crystal & space group & functional & remark & result \\
\hline
Mg$_5$CdO$_6$ & Cm & LDA & - & cell volume (24 atoms) 292.8 Å³ \\
Al$_3$Fe$_4$Mo & P4/mmm & r2SCAN & - & conventional cell volume 102.6 Å³; number of formula units Z 1 \\
W$_2$TiCr$_2$N$_5$ & P3m1 & PBEsol & - & unit cell volume 91.45 Å³; number of formula units Z 1 \\
C$_7$H$_6$Bi$_2$ & P2$_1$ & HSE06+D3 & - & unit cell volume 441.6 Å³; number of atoms in the cell 30; volume per atom 14.72 Å³ \\
GaIn$_2$As$_3$ & Cm & SevenNet-l3i5 (machine-learned potential) & - & unit-cell volume (12 atoms) 331.7 Å³ \\
Nb2GeC MAX phase & P63/mmc & HSE06 & - & volume of the conventional unit cell (Z = 2) 113.2 Å³ \\
Fe16Al4Ge3O32 & P1 & r2SCAN & - & cell volume 572.0 Å³; number of formula units Z 1 \\
MnBaAs & P4/nmm & rVV10 & - & unit cell volume (Z = 2) 162.3 Å³; volume per atom 27.06 Å³ \\
SiO$_2$ & P6$_2$22 & LDA & - & unit-cell volume (Z = 3) 120.8 Å³; volume per atom 13.42 Å³ \\
Sr3Ni2Cu4P6 & I4/mmm & r2SCAN & - & unit cell volume 485.4 Å³; number of formula units Z 2 \\
IrO(AsO4) & P212121 & r2SCAN+rVV10 & - & cell volume 354.5 Å³; number of atoms in the cell 28; volume per atom 12.66 Å³ \\
InY$_3$Mg$_2$ & Cmmm & PBEsol & - & unit cell volume 312.9 Å³; number of formula units Z 2 \\
RhRb$_3$H$_6$ & Fm$\bar{3}$m & r2SCAN & - & unit cell volume 657.4 Å³; number of formula units Z 4 \\
Ru2CoAl4 & R-3m & PBEsol & - & cell volume (hexagonal axes) 294.9 Å³; number of formula units Z 3 \\
MnAu$_5$Ag$_4$ & P2/m & PBEsol & not the ground state & cell volume V 165.9 Å³; number of formula units Z 1 \\
RuCu$_8$ & I4/mmm & HISS & - & unit cell volume 218.7 Å³; number of atoms in the cell 18 \\
Ni$_2$MoSi$_2$ & P4/mbm & PBEsol & - & unit cell volume 117.8 Å³; number of atoms in the cell 10; volume per atom 11.78 Å³ \\
CsICl$_6$ & R$\bar{3}$m & SCAN & - & volume of the unit cell (hexagonal axes) 771.2 Å³; number of atoms in the cell 24; volume per atom 32.13 Å³ \\
Al$_5$LiS$_8$ & F$\bar{4}$3m & r2SCAN & - & conventional cell volume (Z = 4) 1002 Å³ \\
Ni$_2$ThTb & Amm2 & r2SCAN & - & unit cell volume 164.6 Å³; number of formula units Z 2; volume per atom 20.58 Å³ \\
Tl$_2$RbI$_3$ & I4/mmm & HSEsol & - & cell volume V 523.9 Å³; number of formula units Z 2 \\
Fe$_2$Mn$_2$SiP & P$\bar{6}$ & r2SCAN & - & cell volume V 210.2 Å³; number of formula units Z 3 \\
Ra3BaPt2 & P-4m2 & r2SCAN & - & conventional cell volume (Z = 1) 242.0 Å³; volume per atom 40.33 Å³ \\
CuTi$_5$ & Cmmm & r2SCAN & - & conventional cell volume 196.1 Å³; number of formula units Z 2 \\
LaHf2Zn & P4/mmm & PBEsol & - & unit-cell volume 86.95 Å³; number of atoms in the cell 4 \\
zero-dimensional perovskite SnCs$_4$Br$_6$ & - & r2SCAN+rVV10 & - & unit cell volume (hexagonal axes, 66 atoms) 2737 Å³ \\
2H-GaCuO$_2$ & P6$_3$/mmc & MACE-MPA-0 (machine-learned potential) & - & unit-cell volume 91.81 Å³; number of formula units Z 2 \\
ZrTe$_3$ & P2$_1$/m & r2SCAN+D4 & - & unit cell volume (8 atoms) 239.2 Å³ \\
Al$_4$Sr & I4/mmm & r2SCAN & - & cell volume 219.0 Å³; number of atoms in the cell 10 \\
Hf$_3$Si$_2$ & P4/mbm & r2SCAN+D4 & - & volume of the conventional unit cell (10 atoms) 178.3 Å³ \\
α-Sn & Fd$\bar{3}$m & r2SCAN+rVV10 & - & cell volume V (8 atoms) 279.0 Å³; volume per atom 34.87 Å³ \\
LaAg3O4 & Pm-3n & PBEsol & - & volume of the unit cell (Z = 2) 223.3 Å³ \\